Computed values

r2SCAN gives Cs₄RhO₄ [I4/m, no. 87] a formation energy per atom of -1.27 eV/atom. r2SCAN+U gives rutile cobalt(II) fluoride a calculated band gap of 3.84 eV. r2SCAN+rVV10 gives Li₅EuGe₂ [R3̄m, no. 166] a crystallographic density Dx of 3.51 g cm⁻³, a signed distance to the hull of all other phases (positive above) of 43 meV/atom, a cohesive energy of 2.73 eV/atom and a density of states at the Fermi level of 0.53 per eV per atom. r2SCAN+rVV10 predicts that Ac₂MgSb₄ [Pccm, no. 49] has a crystallographic density Dx of 7.01 g cm⁻³, a signed distance to the hull of all other phases (positive above) of 27 meV/atom, a cohesive energy of 3.90 eV/atom and a density of states at the Fermi level of 0.31 per eV per atom.